Calculated properties

Crystal; Symmetry; Theory; 589 nm birefringence; Optical constant n at 589 nm; Calculated absorption onset relative to the band gap [eV]
BSeF; No. 38; an independent-particle absorption spectrum (r2SCAN+rVV10, shifted to HSE06's gap); 0.904; 2.05; 0.46
NbLi₃S₄; No. 215; an independent-particle absorption spectrum (r2SCAN, shifted to HSE06's gap); 0.000; 2.35; 0.33